Computed values

La$_3$Ti$_2$Ge$_2$Si$_2$N$_{11}$ (Pba2) / r2SCAN / mean atomic volume: 14.0 Å³ per atom